Simulation summary

Formula; Symmetry; Functional; Result
trigonal La3 Sb1 Se2; P-3m1, #164; r2SCAN+rVV10; "average La Bader charge 1.56 e; average Sb Bader charge -1.66 e; average Se Bader charge -1.51 e"
hexagonal Al1 Au2 Y1; P63/mmc, #194; r2SCAN; "average Y Bader charge 1.83 e; average Au Bader charge -1.66 e; average Al Bader charge 1.49 e"
monoclinic K3 Pa1 Sr2 Te6; C2/m, #12; r2SCAN+rVV10; "average K Bader charge 0.80 e; average Sr Bader charge 1.47 e; average Pa Bader charge 1.98 e; average Te Bader charge -1.22 e"
Tc2N; P63/mmc; r2SCAN; "average Tc Bader charge 0.62 e; average N Bader charge -1.24 e"
rhombohedral Li1 O24 P6 Sb1 Sn3; R3, #146; r2SCAN; "average Li Bader charge 0.94 e; average Sn Bader charge 2.78 e; average Sb Bader charge 3.29 e; average P Bader charge 3.92 e; average O Bader charge -1.50 e"
monoclinic Au2 Ca2 Ga3 In1; Cm, #8; r2SCAN; "average Ca Bader charge 1.39 e; average Au Bader charge -1.31 e; average In Bader charge 0.01 e; average Ga Bader charge -0.06 e"
BaSrAg3; Cmcm; r2SCAN; "average Ba Bader charge 1.27 e; average Sr Bader charge 1.29 e; average Ag Bader charge -0.85 e"
hexagonal Ni1 P1 Pr1; P63/mmc, #194; r2SCAN; "average Pr Bader charge 1.60 e; average Ni Bader charge -0.38 e; average P Bader charge -1.22 e"
tetragonal H4 N1 Te2; I-42m, #121; r2SCAN+rVV10; "average N Bader charge -1.16 e; average H Bader charge 0.47 e; average Te Bader charge -0.36 e"
Ca3Pt2Au; P4/mmm; r2SCAN; "average Ca Bader charge 1.38 e; average Pt Bader charge -1.47 e; average Au Bader charge -1.18 e"
rhombohedral Cu2 Hf2 Ti3; R3m, #160; r2SCAN; "average Hf Bader charge 0.88 e; average Ti Bader charge 0.38 e; average Cu Bader charge -1.45 e"
cubic Ca2 O7 Os2; Fd-3m, #227; r2SCAN; "average Ca Bader charge 1.60 e; average Os Bader charge 2.41 e; average O Bader charge -1.14 e"
orthorhombic Cu4 Lu3 Si4; Immm, #71; r2SCAN; "average Lu Bader charge 1.61 e; average Cu Bader charge -0.35 e; average Si Bader charge -0.86 e"